Simulation summary

calcium iridium fluoride (CaIrF6) (R-3, rhombohedral); r2SCAN+rVV10; cell volume V (hexagonal axes): 337.9 Å³; number of formula units Z: 3
calcium manganese antimonide (CaMn2Sb2) (P-3m1, trigonal); SevenNet-l3i5 (machine-learned potential) (remark: not the ground state); cell volume V (5 atoms): 130.7 Å³